DFT-r2SCAN predicts that Sc2Ru3Ga5 [#15] has an energy above the convex hull of 72 meV per atom, a cohesive energy of 4.63 eV per atom, a DOS at the Fermi level of 0.45 per eV per atom, an unenhanced Sommerfeld coefficient γ of 10.7 mJ/(mol K²) and a calculated density of 7.71 g/cc. DFT-r2SCAN gives Ba3Pd6In5 [#71] an energy above the convex hull of 49 meV per atom, a cohesive energy of 3.70 eV per atom, a DOS at the Fermi level of 0.48 per eV per atom, an unenhanced Sommerfeld coefficient γ of 15.8 mJ/(mol K²) and a calculated density of 8.03 g/cc. DFT-r2SCAN predicts that MgRhPtGa [#216] has an energy above the convex hull of 61 meV per atom, a cohesive energy of 4.69 eV per atom, a DOS at the Fermi level of 0.50 per eV per atom, an unenhanced Sommerfeld coefficient γ of 4.68 mJ/(mol K²), a calculated density of 11.36 g/cc and a formation enthalpy with spin-orbit coupling of -0.753 eV per atom. DFT-r2SCAN gives Ag4SeF [#11] an energy above the convex hull of 65 meV per atom, a cohesive energy of 2.91 eV per atom, a DOS at the Fermi level of 0.25 per eV per atom, an unenhanced Sommerfeld coefficient γ of 3.54 mJ/(mol K²) and a calculated density of 7.69 g/cc.